First-principles data

HSE06 hybrid DFT run on monoclinic TaMgLaSrO₆ in #4 finished: formation energy = -3.22 eV per atom
TM run on triclinic ordered MgAs₀.₅P₃.₅ in #1 finished: formation energy = -0.31 eV per atom
r2SCAN meta-GGA run on Ca2Hf3S8 in C2/m finished: formation energy = -1.99 eV per atom
r2SCAN meta-GGA run on orthorhombic zinc tin nitride in #33 finished: formation energy = -0.09 eV per atom
r2SCAN+rVV10 run on monoclinic copper(II) tetrachlorogallate (CuGa₂Cl₈) in #14 finished: formation energy = -1.22 eV per atom
r2SCAN meta-GGA run on cubic HgKF₃ in #221 finished: formation energy = -2.12 eV per atom
DFT (PBEsol) run on LiLuPtSn in F-43m finished: formation energy = -0.93 eV per atom
MACE-MPA-0+D3(BJ) (machine-learned potential) run on trigonal Ba₃P₂O₂Te₆ in #164 finished: formation energy = -1.23 eV per atom